With r2SCAN, we obtain for tetragonal LuCu$_4$ (I4/m) a conventional cell volume of 142.0 Å³ and a number of formula units Z of 2.
With r2SCAN, we obtain for hcp elemental lithium a conventional cell volume (2 atoms) of 42.18 Å³.
With r2SCAN, we obtain for monoclinic LaPSe (P2$_1$/m) a cell volume (12 atoms) of 302.2 Å³.
With HSE06, we obtain for orthorhombic Re$_3$B (Cmcm) a unit cell volume (16 atoms) of 194.9 Å³ and a volume per atom of 12.18 Å³.
Calculations on cubic perovskite calcium hafnium oxide (Pm$\bar{3}$m) with rSCAN yield a unit-cell volume of 68.03 Å³, a number of formula units Z of 1 and a volume per atom of 13.61 Å³.
With PET-OMat-S (machine-learned potential), we obtain for marcasite ferrous disulfide (Pnnm) a volume of the conventional unit cell of 81.43 Å³ and a number of atoms in the cell of 6.
Calculations on chalcopyrite zinc germanium dinitride with r2SCAN yield a unit cell volume of 181.1 Å³ and a number of atoms in the cell of 16.
With r2SCAN, we obtain for tetragonal LaCuZrN$_2$ (P4/mmm) a volume of the conventional unit cell (10 atoms) of 173.7 Å³.
With MACE-MPA-0 (machine-learned potential), we obtain for rhombohedral CoAg (R$\bar{3}$m) a unit cell volume (hexagonal axes, 6 atoms) of 87.85 Å³.
With r2SCAN, we obtain for rhombohedral gadolinium orthoaluminate (R$\bar{3}$c) a conventional cell volume (hexagonal axes, 30 atoms) of 308.7 Å³ and a volume per atom of 10.29 Å³.
Calculations on TaVCN (P3m1) with r2SCAN yield a cell volume (Z = 1) of 40.79 Å³.
Calculations on monoclinic ordered BaCaCdAs$_{0.5}$P$_{0.5}$Bi (Cm) with r2SCAN yield a conventional cell volume (20 atoms) of 626.6 Å³.
Calculations on RhH (P42/mmc) with PBEsol yield a cell volume of 34.40 Å³, a number of formula units Z of 2 and a volume per atom of 8.600 Å³.
With HSEsol, we obtain for tetragonal Rb$_2$TeBr$_2$Cl$_4$ (I4/m) a unit cell volume (Z = 2) of 569.5 Å³ and a volume per atom of 31.64 Å³.
With r2SCAN+rVV10, we obtain for trigonal MgTeCl$_6$ (P$\bar{3}$1c) a volume of the unit cell (16 atoms) of 418.4 Å³.
With MACE-MPA-0 (machine-learned potential), we obtain for rhombohedral TiTaCSi (R3m) a volume of the conventional unit cell (hexagonal axes) of 162.4 Å³ and a number of formula units Z of 3.
With MACE-MPA-0+D3(BJ) (machine-learned potential), we obtain for rhombohedral ordered Ge$_{2.5}$Si$_{0.5}$N$_4$ (R$\bar{3}$m) a unit-cell volume (hexagonal axes, 42 atoms) of 406.3 Å³.
With rVV10, we obtain for orthorhombic germanium(II) sulfide (Pnma) a conventional cell volume (Z = 4) of 178.0 Å³.
With r2SCAN, we obtain for orthorhombic InAl$_2$As$_3$ (Imm2) a volume of the unit cell (Z = 2) of 294.5 Å³ and a volume per atom of 24.54 Å³.
With PBEsol, we obtain for tetragonal TaNbPd$_2$ (P4/mmm) a cell volume V of 63.03 Å³, a number of formula units Z of 1 and a volume per atom of 15.76 Å³.
With HSE06, we obtain for hexagonal sodium fluoride (P6$_3$/mmc) a unit cell volume of 60.40 Å³ and a number of atoms in the cell of 4.
Calculations on orthorhombic Sc$_2$AlN$_3$ (Immm) with PET-MAD-S 1.6 (machine-learned potential) yield a cell volume (12 atoms) of 124.2 Å³.
With PET-OMat-S (machine-learned potential), we obtain for hexagonal Zr$_6$CuTe$_2$ (P$\bar{6}$2m) a cell volume (9 atoms) of 195.0 Å³ and a volume per atom of 21.67 Å³.
Calculations on orthorhombic Hf$_5$NbPd$_4$Al$_6$ (Amm2) with PBEsol yield a unit cell volume of 566.7 Å³ and a number of atoms in the cell of 32.